Q: What does PET-OMat-S (machine-learned potential) give for hexagonal B1 Li1 Pt3 (space group P6/mmm)?
A: The unit cell volume is 145.9 Å³, the number of atoms in the cell is 10 and the volume per atom is 14.59 Å³.

Q: What does SCC-DFTB (tight binding) give for diamond cubic Si (space group Fd-3m)?
A: The volume of the unit cell is 162.7 Å³, the number of atoms in the cell is 8 and the volume per atom is 20.34 Å³.

Task: estimate the LDA result for rhombohedral Cd2 Mg5 Te7 (space group R3m).
Answer: volume of the conventional unit cell (hexagonal axes) 1395 Å³ and number of atoms in the cell 42

Q: What does PET-MAD-S 1.6 (machine-learned potential) give for monoclinic Cu2 Hg1 Pb1 Se2 Te2 (space group C2)?
A: The cell volume is 453.1 Å³, the number of atoms in the cell is 16 and the volume per atom is 28.32 Å³.

Q: What does HSE12s give for rhombohedral Br6 Ca1 Cr1 (space group R-3)?
A: The unit cell volume (hexagonal axes) is 698.3 Å³ and the number of atoms in the cell is 24.

Q: What does r²SCAN give for monoclinic Cd1 Te2 Zn1 (space group Cm)?
A: The cell volume V is 507.8 Å³ and the number of formula units Z is 4.

Q: What does r²SCAN+rVV10 give for orthorhombic Au1 K2 P1 (space group Cmcm)?
A: The unit cell volume is 435.8 Å³ and the number of formula units Z is 4.

Q: What does r²SCAN give for tetragonal Ca1 Ga1 Rh2 Si1 (space group P4/nmm)?
A: The unit cell volume is 171.1 Å³ and the number of formula units Z is 2.

Task: estimate the PET-MAD-S 1.6 (machine-learned potential) result for cubic Ag1 Cu1 In1 Sc1 (space group F-43m).
Answer: unit-cell volume 283.6 Å³, number of formula units Z 4 and volume per atom 17.73 Å³

Q: What does r²SCAN give for La2OsC2 (space group Pnma)?
A: The volume of the unit cell is 376.8 Å³ and the number of formula units Z is 4.

Task: estimate the r²SCAN result for monoclinic B23 H1 Nb11 V1 (space group Cm).
Answer: unit-cell volume 654.5 Å³ and number of atoms in the cell 72

Q: What does SevenNet-0 (machine-learned potential) give for monoclinic Cr2 Hf1 Ta2 Ti1 (space group C2/m)?
A: The conventional cell volume is 196.9 Å³ and the number of formula units Z is 2.

Task: estimate the rVV10 result for monoclinic Pt1 S2 Se1 Sn1 Te1 (space group C2/m).
Answer: cell volume 590.9 Å³ and number of formula units Z 4

Task: estimate the HSE06 result for hexagonal In1 Pt3 Sb1 (space group P-6m2).
Answer: unit cell volume (Z = 1) 94.94 Å³

Q: What does PBEsol give for B2 MgAg (space group Pm-3m)?
A: The volume of the unit cell is 35.42 Å³, the number of formula units Z is 1 and the volume per atom is 17.71 Å³.

Task: estimate the rVV10 result for tetragonal K2 Se6 Sn2 Zn1 (space group P4/ncc).
Answer: unit cell volume 1342 Å³ and number of formula units Z 4

Task: estimate the HISS result for tetragonal Ca1 In1 Pt2 Ti1 (space group I-4m2).
Answer: volume of the unit cell 206.6 Å³ and number of formula units Z 2

Q: What does PBEsol give for orthorhombic Ir1 Si1 Ti1 (space group Pnma)?
A: The volume of the conventional unit cell (12 atoms) is 171.6 Å³.

Q: What does PBE give for trigonal O2 Ti1 (space group P3_221)?
A: The cell volume is 181.4 Å³ and the number of atoms in the cell is 9.

Task: estimate the r²SCAN result for rhombohedral As1 Ga1 Mg2 (space group R-3m).
Answer: unit cell volume (hexagonal axes, 24 atoms) 517.4 Å³

Task: estimate the r²SCAN result for tetragonal Al3 N3 O4 Ta2 (space group I-4m2).
Answer: unit cell volume 282.9 Å³ and number of formula units Z 2

Task: estimate the r²SCAN+U+rVV10 result for NiS2O6F2 (space group P-3).
Answer: cell volume V (Z = 1) 138.4 Å³

Task: estimate the HSE06+D3(BJ) result for monoclinic Ga5 In1 S1 Se5 (space group Cm).
Answer: volume of the unit cell 571.6 Å³ and number of atoms in the cell 24

Task: estimate the PBEsol+D3(BJ) result for AsTeBr (space group P63mc).
Answer: unit cell volume (Z = 2) 157.0 Å³

Q: What does r²SCAN give for cubic Co2 Hf1 Nb1 (space group Fm-3m)?
A: The unit-cell volume is 243.7 Å³, the number of atoms in the cell is 16 and the volume per atom is 15.23 Å³.

Task: estimate the PBE result for orthorhombic In9 Mn2 Nd1 (space group Cmmm).
Answer: unit cell volume 571.0 Å³, number of formula units Z 2 and volume per atom 23.79 Å³

Q: What does OFR2 give for CaZn2N2 (space group P-3m1)?
A: The cell volume (5 atoms) is 60.55 Å³.

Task: estimate the r²SCAN+rVV10 result for trigonal Na1 P1 Sn1 (space group P3m1).
Answer: unit-cell volume (Z = 1) 75.99 Å³ and volume per atom 25.33 Å³

Task: estimate the r²SCAN result for rhombohedral Bi1 Rb1 Se1 Te1 (space group R3m).
Answer: cell volume (hexagonal axes) 427.8 Å³, number of formula units Z 3 and volume per atom 35.65 Å³

Q: What does LDA give for cubic Cu2 Ni1 Sn1 (space group Fm-3m)?
A: The cell volume V (16 atoms) is 208.3 Å³ and the volume per atom is 13.02 Å³.

Q: What does r²SCAN+rVV10 give for HgSbS3 (space group P-1)?
A: The unit-cell volume (10 atoms) is 244.0 Å³.

Task: estimate the r²SCAN result for Sr8Ca18HgO27 (space group R-3m).
Answer: conventional cell volume (hexagonal axes, Z = 3) 2391 Å³